Simulation summary

Crystal, Symmetry, Method, Remark, Result
cementite-type Pd3Si, -, r2SCAN, -, unit cell volume (16 atoms) 232.2 Å³; volume per atom 14.51 Å³
RhSb3, Im-3, r2SCAN, -, cell volume (32 atoms) 808.0 Å³
TiW4, "C2/m, No. 12", MACE-MPA-0 (machine-learned potential), -, unit cell volume 160.5 Å³; number of atoms in the cell 10
Lu2Ir2Ge, Immm, r2SCAN+rVV10, -, conventional cell volume 189.0 Å³; number of atoms in the cell 10
Br6Cs2PbSn, "P4/mmm, No. 123", PBE, -, unit cell volume (10 atoms) 423.5 Å³
Bi4SnTe4, "C2/m, No. 12", GFN1-xTB (tight binding), doubtful: it relaxed to a cell whose proportions differ from the given one's by over 8%, unit cell volume 541.2 Å³; number of atoms in the cell 18; volume per atom 30.07 Å³
CsGaTe2, P-1, r2SCAN, -, cell volume V 340.0 Å³; number of formula units Z 2
La2HfO4, Pmm2, r2SCAN, -, unit cell volume (Z = 8) 992.3 Å³; volume per atom 17.72 Å³
Ni3RuSi8, "Cmmm, No. 65", r2SCAN, -, volume of the unit cell (Z = 2) 322.5 Å³; volume per atom 13.44 Å³
Co2Ni3O6, "C2/m, No. 12", r2SCAN+U, -, volume of the conventional unit cell 204.4 Å³; number of atoms in the cell 22
Ir6Sn2B, Fm-3m, r2SCAN, -, unit cell volume 526.7 Å³; number of atoms in the cell 36
ThCr2Si2-type Ir2Si2Y, -, SCAN, -, volume of the unit cell (Z = 2) 160.1 Å³